Calculations on hexagonal Hf4SbAs2P (space group P-6m2) with r²SCAN yield a ΔEf of -1.07 eV/atom.
With r²SCAN, we obtain for trigonal Rb3Cd2PdF9 (space group P-3m1) a ΔEf of -2.51 eV/atom.
Calculations on trigonal Ni2AgCu2In (space group P3m1) with r²SCAN (remark: doubtful: it includes the strain energy of another functional's geometry) yield a ΔEf of 0.08 eV/atom.
With PET-MAD-S 1.6 (machine-learned potential), we obtain for orthorhombic GaB2P3 (space group Imm2) a ΔEf of -0.36 eV/atom.